Calculated properties

- SrCu2SiSe2Te2 (C2): DFT-PBEsol frequency of the lowest Γ-point optical mode (negative values denote imaginary frequencies) 44.42 cm^-1
- monoclinic Ag8Al2Sn (C2/m): DFT-r2SCAN unscreened free-electron (Drude) plasma energy 7.06 eV, smallest principal value of unscreened ħω_p 6.92 eV, Q_LSP (−ε′/ε″) at 633 nm 0.98, total solar absorptance of an opaque surface 23 %, VLT (10 nm film) 28 %, energy width ΔE of the hyperbolic window 0.00 eV